Ag2 Ba1 Se4 Si1 [I4̄2m], valence-band holes by r2SCAN + SOC (remark: The undoped crystal's own electrons and holes change the coefficient by 10 μV/K or more up to 10¹⁸ per cm³ at 900 K, and the second set's often at heavier doping and lower temperature too. Those values hang on the gap, and on giving electrons and holes the same relaxation time. r2SCAN usually makes a gap too narrow. HSE06 gives these bands a gap of 1.21 eV) → maximum power factor per unit relaxation time (PF/τ) for Seebeck magnitudes ≥ 100 μV/K at 600 K 7.5 ×10¹⁰ W/(m K² s), maximum power factor per unit relaxation time (PF/τ) for Seebeck magnitudes ≥ 100 μV/K at 900 K 15 ×10¹⁰ W/(m K² s)